First-principles data

| compound | symmetry | system | method | remark | result |
|---|---|---|---|---|---|
| CaBi2S3O | Cm | - | SevenNet-l3i5 (machine-learned potential) | without LO-TO splitting | highest Γ-point phonon frequency 361 cm⁻¹ |
| Sc6Ni5Cu | Cmmm | - | r2SCAN meta-GGA | - | rigidity modulus 47.7 GPa; Young's modulus E 125 GPa; transverse contraction ratio 0.32; theoretical density 5.49 g/cm^3; K 113 GPa; universal anisotropy factor AU 0.02 |
| Mg2AuN | R3m, No. 160 | - | DFT (PBEsol) | - | minimum optical phonon frequency ω_min at the Γ point (imaginary modes negative) 80.69 cm⁻¹ |
| Ni(VO)2(PO4)2 | P21/c | - | r2SCAN+U | - | m*_DOS (electrons) 15 mₑ; conduction-band effective DOS at 300 K 1.5e+21 cm⁻³; CB1–CB2 separation within the CBM spin channel 0.00 eV; mh* 47 mₑ; mh* (DOS) 19 mₑ; Nv at 300 K 2.1e+21 cm⁻³ |
| CeBi2Cu2O4S2 | I4/mmm, No. 139 | - | r2SCAN meta-GGA | - | on-site magnetic moment m_Ce 0.27 μB; on-site magnetic moment m_Cu -0.07 μB; on-site magnetic moment m_S -0.04 μB |
| Zr4TiZn7 | P-1, No. 2 | - | r2SCAN meta-GGA | - | heat of formation -0.23 eV per atom |
| spinel LiCrGeO4 | Imma, No. 74 | - | r2SCAN+U | - | average on-site plus induced spin moment μs per Cr 3 μB |
| HfZr2Pd2Cu2As4 | Pm, No. 6 | - | r2SCAN meta-GGA | - | computed VBM–CBM gap 0.00 eV |
| ordered CdS0.6Se0.4 | Immm, No. 71 | - | HSE06 hybrid DFT | - | computed largest Eg near the Fermi energy 0.625 eV; computed energy gap between occupied and unoccupied states 0.625 eV |
| gray Se | - | Mn on a lattice site (Mn_Se), 3.7% Mn-doped | GAM | doubtful: the moment doesn't fit the electron count, so bands are partly filled on this k-mesh | total spin magnetic moment of the cell 3.219 μB; largest on-site spin moment 3.725 μB |
| Mg3Ru2RhSn3 | P-62m, No. 189 | - | r2SCAN meta-GGA | - | heat of formation -0.22 eV per atom |
| HfTi2Al | Cmcm | - | r2SCAN meta-GGA | metallic, and in good metals electrons carry most of the heat | bulk/shear modulus ratio 1.85; longitudinal sound velocity 5.23 km s⁻¹; transverse sound velocity 2.93 km s⁻¹; average elastic wave velocity vm 3.26 km s⁻¹; Debye temperature θD 371 K; glass limit of κ_lat 0.90 W m⁻¹ K⁻¹ |
| spinel-type Fe2AlO4 | - | - | r2SCAN, with a core hole | - | mean O 1s core-level binding energy from core-hole calculations 529.97 eV; range of O 1s core-level binding energies across sites 0.15 eV |
| In2SnS4 | Cmcm, No. 63 | - | r2SCAN meta-GGA | - | computed VBM–CBM gap 0.33 eV |
| RbBBr3 | Pnnm, No. 58 | - | r2SCAN+rVV10 | - | zz component of the Rb electric-field-gradient tensor in its principal axis system 1.16 ×10²¹ V/m²; asymmetry parameter of the electric field gradient at Rb 0.63; Rb NQCC (absolute value) 3.75 MHz; frequency of the uppermost Rb NQR line 2.00 MHz; zz component of the B electric-field-gradient tensor in its principal axis system -2.36 ×10²¹ V/m²; asymmetry parameter of the electric field gradient at B 0.01 |
| BaCrSeO6 | C2 | (10-1) surface, ending in O over BaCrSeO3, from the bulk band edges | r2SCAN meta-GGA | - | surface ionization energy 5.39 eV |